Computed values

We ran DFT (r2SCAN) on Sr$_3$Pd$_7$Ag$_2$ [No. 166] and found that its E$_{hull}$ is 0.0 meV/atom, its energy of cohesion is 3.86 eV per atom, its DOS at the Fermi level is 0.35 per eV per atom, its γ$_{band}$ is 9.8 mJ/(mol K²) and its volumetric mass density is 8.51 g/cm3.